Simulation summary

At the r²SCAN level, defect stannite Ga2Se4Zn (at 300 K) shows an ω at 50% κ_ph accumulation of 43 1/cm and an ω at 90% κ_ph accumulation of 87 1/cm.
According to r²SCAN, BaZrN2 [P4/nmm] (at 600 K) has an ω at 50% κ_ph accumulation of 97 1/cm and an ω at 90% κ_ph accumulation of 504 1/cm.
At the r2SCAN+U level, SrNi3(CO3)4 [R32] (at 600 K) shows an ω at 50% κ_ph accumulation of 86 1/cm and an ω at 90% κ_ph accumulation of 218 1/cm.
According to r²SCAN, β-Ge3N4 (at 300 K) has an ω at 50% κ_ph accumulation of 123 1/cm and an ω at 90% κ_ph accumulation of 279 1/cm.
According to r²SCAN, Co4MnSe8 [#216] (at 600 K) has an ω at 50% κ_ph accumulation of 42 1/cm and an ω at 90% κ_ph accumulation of 90 1/cm.
At the r2SCAN+rVV10 level, BrNZr [#59] (at 300 K) shows an ω at 50% κ_ph accumulation of 93 1/cm and an ω at 90% κ_ph accumulation of 483 1/cm.
At the r²SCAN level, SrRuOsO6 [P312] (at 600 K) shows an ω at 50% κ_ph accumulation of 63 1/cm and an ω at 90% κ_ph accumulation of 158 1/cm.
At the r²SCAN level, Co7Nb6 μ phase (at 600 K) shows an ω at 50% κ_ph accumulation of 76 1/cm and an ω at 90% κ_ph accumulation of 191 1/cm.
According to r²SCAN, β-OPPrZn [#166] (at 600 K) has an ω at 50% κ_ph accumulation of 55 1/cm and an ω at 90% κ_ph accumulation of 119 1/cm.
At the r²SCAN level, Bi2CaO4 [#12] (at 300 K) shows an ω at 50% κ_ph accumulation of 49 1/cm and an ω at 90% κ_ph accumulation of 231 1/cm.
At the r²SCAN level, MgZnTi2O6 [R3] (at 600 K) shows an ω at 50% κ_ph accumulation of 73 1/cm and an ω at 90% κ_ph accumulation of 296 1/cm.
According to r²SCAN, BiCuO3 [P21/c] (at 300 K) has an ω at 50% κ_ph accumulation of 38 1/cm and an ω at 90% κ_ph accumulation of 161 1/cm.
At the r²SCAN level, MgSiO3 post-perovskite [Cmcm] (at 300 K) shows an ω at 50% κ_ph accumulation of 194 1/cm and an ω at 90% κ_ph accumulation of 500 1/cm.
At the r²SCAN level, LiNbO3-type GeO3Zn (at 600 K) shows an ω at 50% κ_ph accumulation of 79 1/cm and an ω at 90% κ_ph accumulation of 288 1/cm.
At the r2SCAN+U level, Sr4MnTiO8 [Cmmm] (at 600 K) shows an ω at 50% κ_ph accumulation of 75 1/cm and an ω at 90% κ_ph accumulation of 354 1/cm.
According to r²SCAN, MgIn2O4 [Imma] (at 300 K) has an ω at 50% κ_ph accumulation of 59 1/cm and an ω at 90% κ_ph accumulation of 156 1/cm.